Calculated properties

crystal, space group, method, energy above hull (E_hull) [meV/atom], cohesive energy per atom [eV atom⁻¹], DOS at E_F [per eV per atom], bare linear specific-heat coefficient γ_b [mJ/(mol K²)], mass density [g/cc]
RhZn2Ge2, "C2/m, no. 12", DFT-r2SCAN, 158, 3.35, 0.28, 3.35, 7.93